DFT results

We ran DFT-r2SCAN on the (0 0 1) face of MnCo<sub>2</sub>Ga<sub>3</sub> [P4/mmm, No. 123] (top layer Mn, then Ga) and found that its electron work function is 3.59 eV.

We ran r2SCAN+rVV10 on BaCeAgSe<sub>2</sub>S [Cmcm, No. 63] and found that its electron density-of-states effective mass is 0.85 m_e, its effective density of states in the conduction band at 300 K is 2e+19 per cm³, its energy separation to the next conduction band of the same spin is 0.19 eV, its valence-band density-of-states effective mass is 25 m_e, its effective density of states in the valence band at 300 K is 3.1e+21 per cm³ and its separation of the two highest valence bands in the VBM spin channel is 0.00 eV.